{"compound": "tungsten triselenide", "space_group": "No. 221", "system": "+2.4% biaxial strain in the (001) plane", "method": "PBEsol", "mean in-plane normal stress in the tension-positive convention [GPa]": 3.863}